First-principles data

Compound	Symmetry	Case	Method	Remark	Result	expt.
delafossite YCuO₂	R-3m, No. 166	-	PET-OMAD-S (machine-learned potential)	-	frequency of the lowest Γ-point optical mode (negative values denote imaginary frequencies) 139.1 1/cm; direction-averaged CLTE at 300 K 2.732 ppm/°C; Grüneisen parameter at 300 K 0.440; constant-pressure heat capacity (Cp) at 300 K 81.28 J/(mol K); entropy (298.15 K) 93.56 J/(mol K)	-
LiRh6B4	P-6m2	-	a learned potential, harmonic, on a structure that the potential relaxed and DFT didn't	-	upper-to-lower edge frequency ratio of the lowest phonon band gap (machine-learning potential, 1 if no gap) 1; EZP (ML potential) 51.8 meV per atom; S_vib (298 K, MLIP) 253 J/(mol K)	-
IBrCl	P-1, No. 2	-	a learned potential, harmonic, on a structure that the potential relaxed and DFT didn't	-	upper-to-lower edge frequency ratio of the lowest phonon band gap (machine-learning potential, 1 if no gap) 1.07; EZP (ML potential) 20.3 meV per atom; S_vib (298 K, MLIP) 148.5 J/(mol K)	-
α-bismuth (Bi)	-	-	PET-OMAD-S (machine-learned potential)	-	frequency of the lowest Γ-point optical mode (negative values denote imaginary frequencies) 64.01 1/cm; direction-averaged CLTE at 300 K 10.79 ppm/°C; Grüneisen parameter at 300 K 0.910; constant-pressure heat capacity (Cp) at 300 K 24.89 J/(mol K); entropy (298.15 K) 54.98 J/(mol K)	linear thermal expansion coefficient 13.4 10⁻⁶/K (α-As type), Grüneisen parameter 1.1, heat capacity 25.4 J/(mol K) (273 K, true specific heat at 0 C, calorimetry), standard entropy 13.6 cal/(mol K) (metallic, 298 K)
TiNb₂GeC₂	P6₃/mmc, No. 194	-	PBEsol, quasi-harmonic to first order, at constant pressure, with the electrons' part, if any	-	isobaric heat capacity Cp at 300 K (PBEsol) 120.6 J/(mol K)	-
cubic zinc(II) selenide (ZnSe)	-	-	PBEsol	-	direction-averaged CLTE at 300 K 7.437 ppm/°C; Grüneisen parameter at 300 K 0.834; constant-pressure heat capacity (Cp) at 300 K 47.54 J/(mol K); entropy (298.15 K) 72.28 J/(mol K)	linear thermal expansion coefficient 7.7 10⁻⁶/K (zincblende, 300 K), Grüneisen parameter 0.75 (high-temperature value, thermal expansion), heat capacity 49 J/(mol K) (sphalerite), standard entropy 71.94 J/(mol K) (α, 298.15 K, third law, selected value, low-temperature heat capacity)
ZrTi₃C₄	Pm-3m, No. 221	-	PET-OMAD-S (machine-learned potential)	-	direction-averaged CLTE at 300 K 5.124 ppm/°C; Grüneisen parameter at 300 K 1.245; constant-pressure heat capacity (Cp) at 300 K 146.64 J/(mol K); entropy (298.15 K) 118.40 J/(mol K)	-
hcp ruthenium metal (Ru)	P6₃/mmc, No. 194	-	PBEsol	-	direction-averaged CLTE at 300 K 5.835 ppm/°C; linear thermal expansivity normal to the c-axis at 300 K 5.433 ppm/°C; αc at 300 K 6.638 ppm/°C; Grüneisen parameter at 300 K 2.089; constant-pressure heat capacity (Cp) at 300 K 23.77 J/(mol K); entropy (298.15 K) 27.44 J/(mol K)	linear thermal expansion coefficient 6.4 10⁻⁶/K (hcp), linear thermal expansion coefficient 6.7 10⁻⁶/K (hcp, in the basal plane, 300 K), linear thermal expansion coefficient 8.8 10⁻⁶/K (hexagonal, along c, 323 K), heat capacity 24.06 J/(mol K) (hcp, 298 K), standard entropy 28.53 J/(mol K) (hcp, 298 K)
CaPd2P2	I4/mmm	-	PBEsol	-	frequency of the lowest Γ-point optical mode (negative values denote imaginary frequencies) 80.07 1/cm; direction-averaged CLTE at 300 K 13.84 ppm/°C; Grüneisen parameter at 300 K 2.215; constant-pressure heat capacity (Cp) at 300 K 119.40 J/(mol K); entropy (298.15 K) 162.05 J/(mol K)	-
hcp magnesium metal (Mg)	P6₃/mmc, No. 194	-	LDA	-	entropy (298.15 K) 31.29 J/(mol K)	standard entropy 32.68 J/(mol K) (298.15 K)
In₄Sb₃P	P-43m, No. 215	-	PET-OMAD-S (machine-learned potential)	-	direction-averaged CLTE at 300 K 5.815 ppm/°C; Grüneisen parameter at 300 K 0.662; constant-pressure heat capacity (Cp) at 300 K 191.60 J/(mol K); entropy (298.15 K) 334.80 J/(mol K)	-
antiperovskite Ca₃SbN	-	temperature: 300	self-consistent phonons (a learned potential corrected by r²SCAN, on DFT's structure as the potential relaxed it when warm)	-	vibrational free energy at 300 K from SCPH with an r2SCAN-corrected potential -8.7 meV per atom; SCPH phonon entropy Sph(300 K) from an ML potential with an r²SCAN correction 151.0 J/(mol K); dynamical stabilization temperature (SCPH, r2SCAN-corrected potential) 0.0 K	-
KCu₄In₄	I4/m, No. 87	element: K	a learned potential, harmonic, at constant volume, on a structure that the potential relaxed and DFT didn't	-	constant-volume heat capacity CV at 298 K (MLIP, harmonic approximation) 217.8 J/(mol K)	-
HfV₂	I4₁/amd, No. 141	double counting: fixed, kelvin: 600	PBEsol+DMFT at 600 K with a fixed double counting	-	magnetic-ion share of the DMFT DOS at the gap edge where that share is smaller (0 if gapless or if a wide band sets the gap) 0.0 %; electronic heat capacity coefficient by DMFT 21.3 mJ/(mol K²)	HfV2 (Laves phase, Fd-3m): Sommerfeld coefficient 65.1 mJ/(mol K²)
LiTmO2	I41/amd	-	r²SCAN, harmonic, at constant volume	-	harmonic heat capacity CV at 298 K (r2SCAN) 81.6 J/(mol K)	-
B2 MoW	Pm-3m, No. 221	-	PBEsol	-	direction-averaged CLTE at 300 K 4.693 ppm/°C; Grüneisen parameter at 300 K 1.692; constant-pressure heat capacity (Cp) at 300 K 47.70 J/(mol K); entropy (298.15 K) 61.12 J/(mol K)	-
ZnGa₄	P4/mcc, No. 124	-	a learned potential, harmonic, at constant volume, on a structure that the potential relaxed and DFT didn't	-	constant-volume heat capacity CV at 298 K (MLIP, harmonic approximation) 122.0 J/(mol K)	-
In₄P₃Sb	I-42m, No. 121	-	PET-OMAD-S (machine-learned potential)	-	frequency of the lowest Γ-point optical mode (negative values denote imaginary frequencies) 55.34 1/cm; direction-averaged CLTE at 300 K 7.423 ppm/°C; Grüneisen parameter at 300 K 0.906; constant-pressure heat capacity (Cp) at 300 K 185.76 J/(mol K); entropy (298.15 K) 283.84 J/(mol K)	-
Al₄As₃Sb	I-42m, No. 121	-	PET-OMAD-S (machine-learned potential)	-	frequency of the lowest Γ-point optical mode (negative values denote imaginary frequencies) 80.87 1/cm; direction-averaged CLTE at 300 K 3.161 ppm/°C; Grüneisen parameter at 300 K 0.386; constant-pressure heat capacity (Cp) at 300 K 178.88 J/(mol K); entropy (298.15 K) 236.72 J/(mol K)	-
Ba₂Au₂Al₆Si₃	I4mm, No. 107	-	PBEsol, quasi-harmonic to first order, at constant pressure, with the electrons' part, if any	-	isobaric heat capacity Cp at 300 K (PBEsol) 307 J/(mol K)	-
Mg2RhAu	P4/mmm	-	PBEsol	-	direction-averaged CLTE at 300 K 13.54 ppm/°C; Grüneisen parameter at 300 K 1.905; constant-pressure heat capacity (Cp) at 300 K 95.08 J/(mol K); entropy (298.15 K) 130.60 J/(mol K)	-
CsLa₂CuSe₄	Cmcm, No. 63	element: Cu	a learned potential, harmonic, on a structure that the potential relaxed and DFT didn't	-	upper-to-lower edge frequency ratio of the lowest phonon band gap (machine-learning potential, 1 if no gap) 1; EZP (ML potential) 21.6 meV per atom; S_vib (298 K, MLIP) 339.2 J/(mol K); centroid of the Cu partial VDOS from a machine-learned force field (MLFF) 105 1/cm; rms displacement of Cu along one axis at 298 K from a machine-learned potential 0.131 Å	-
BaRh₂Ge₂	I4/mmm, No. 139	-	PBEsol, harmonic	-	PBEsol first phonon gap edge ratio (upper/lower, 1 if gapless) 1.25; phonon zero-point energy (ZPE) with the PBEsol functional 29.5 meV per atom; S_vib (298 K, PBEsol) 176.5 J/(mol K)	-
Li₂IrPd	R-3m, No. 166	-	a learned potential, harmonic, on a structure that the potential relaxed and DFT didn't	-	upper-to-lower edge frequency ratio of the lowest phonon band gap (machine-learning potential, 1 if no gap) 1; EZP (ML potential) 46.6 meV per atom; S_vib (298 K, MLIP) 106.4 J/(mol K)	-
Ga₂AlAs₃	I-4m2, No. 119	-	PBEsol	-	frequency of the lowest Γ-point optical mode (negative values denote imaginary frequencies) 69.27 1/cm; direction-averaged CLTE at 300 K 5.440 ppm/°C; Grüneisen parameter at 300 K 0.686; constant-pressure heat capacity (Cp) at 300 K 137.64 J/(mol K); entropy (298.15 K) 187.92 J/(mol K)	-
zinc-blende gallium(III) phosphide (GaP)	F-43m, No. 216	-	PBEsol	-	direction-averaged CLTE at 300 K 4.907 ppm/°C; Grüneisen parameter at 300 K 0.693; constant-pressure heat capacity (Cp) at 300 K 43.76 J/(mol K); entropy (298.15 K) 52.60 J/(mol K)	linear thermal expansion coefficient 4.7 10⁻⁶/K (sphalerite), Grüneisen parameter 0.76 (high-temperature value, thermal expansion), heat capacity 43.8 J/(mol K) (298 K), standard entropy 53.2 J/(mol K) (298 K)
half-Heusler ScNiSb	-	-	PET-OMAD-S (machine-learned potential)	-	frequency of the lowest Γ-point optical mode (negative values denote imaginary frequencies) 195.0 1/cm; direction-averaged CLTE at 300 K 10.74 ppm/°C; Grüneisen parameter at 300 K 1.636; constant-pressure heat capacity (Cp) at 300 K 71.07 J/(mol K); entropy (298.15 K) 92.55 J/(mol K)	-
Ti₄C₃N	Pm-3m, No. 221	-	PET-OMAD-S (machine-learned potential)	-	direction-averaged CLTE at 300 K 5.565 ppm/°C; Grüneisen parameter at 300 K 1.476; constant-pressure heat capacity (Cp) at 300 K 139.92 J/(mol K); entropy (298.15 K) 104.00 J/(mol K)	-
Ir₄Zn₃Ge	Im-3m, No. 229	-	r²SCAN, quasi-harmonic to first order, at constant pressure, with the electrons' part, if any	-	CP (r²SCAN, T = 300 K) 195.2 J/(mol K)	-
rock-salt RbH	Fm-3m	-	PET-OMAD-S (machine-learned potential)	doubtful	direction-averaged CLTE at 300 K 31.77 ppm/°C; Grüneisen parameter at 300 K 1.067; constant-pressure heat capacity (Cp) at 300 K 39.96 J/(mol K); entropy (298.15 K) 64.96 J/(mol K)	-
Li₄PdPt₃H₄	P4/mmm, No. 123	element: H	a learned potential, harmonic, at constant volume, on a structure that the potential relaxed and DFT didn't	-	constant-volume heat capacity CV at 298 K (MLIP, harmonic approximation) 196 J/(mol K)	-
YTi6Cl16	P-3m1	double counting: following, kelvin: 600	PBEsol+DMFT at 600 K	-	magnetic-ion share of the DMFT DOS at the gap edge where that share is smaller (0 if gapless or if a wide band sets the gap) 0.0 %; electronic heat capacity coefficient by DMFT 108 mJ/(mol K²)	-